| Formula | Space group | Theory | C11 [GPa] | C12 [GPa] | C13 [GPa] | C33 [GPa] | C44 [GPa] | C66 [GPa] |
|---|---|---|---|---|---|---|---|---|
| V5Cr4Ru | P4/mmm, No. 123 | DFT-r2SCAN | 314 | 67.4 | 73.0 | 322 | 52.9 | 66.1 |